Calculated properties

crystal & space group & theory & result \\
\hline
cubic Al$_{2}$RhNi & Fm$\bar{3}$m & PET-OMat-S (machine-learned potential) & unit-cell volume (Z = 4) 206.4 Å³ \\
Ti2VSe6 & C2/m & rev-vdW-DF2 & unit cell volume 387.0 Å³; number of atoms in the cell 18 \\
Ta3SbSe10 & P4mm & DFT-PBE & conventional cell volume 625.6 Å³; number of atoms in the cell 14; volume per atom 44.69 Å³ \\
orthorhombic Sn$_{4}$V$_{3}$Cu$_{4}$ & Immm & DFT-PBE & unit cell volume 392.0 Å³; number of formula units Z 2; volume per atom 17.82 Å³ \\
rhombohedral PrTlTe$_{2}$ & R$\bar{3}$m & DFT-PBE & conventional cell volume (hexagonal axes, Z = 3) 451.1 Å³ \\
RbTiF5 & P4/m, No. 83 & DFT-r2SCAN & volume of the conventional unit cell (7 atoms) 123.1 Å³ \\
IrPdNi2Si4 & Pm & DFT-PBE & volume of the unit cell (8 atoms) 108.6 Å³; volume per atom 13.58 Å³ \\
tetragonal Sn$_{4}$Au$_{3}$SiP$_{6}$ & I$\bar{4}$2m & r2SCAN+rVV10 & cell volume 1198 Å³; number of atoms in the cell 56; volume per atom 21.39 Å³ \\
tetragonal ordered Si$_{0.5}$Ge$_{0.5}$ & I$\bar{4}$m2 & SevenNet-l3i5 (machine-learned potential) & volume of the conventional unit cell (4 atoms) 69.35 Å³ \\
monoclinic GaMnSrF$_{7}$ & C2 & PBE+U & unit cell volume (Z = 4) 545.2 Å³ \\
orthorhombic PbZr$_{2}$Y$_{2}$Sb & Imma & DFT-HSE06 & unit cell volume (24 atoms) 625.3 Å³ \\
trigonal ZrKCsF$_{6}$ & P312 & MS-PBEl & unit-cell volume (Z = 1) 225.8 Å³; volume per atom 25.08 Å³ \\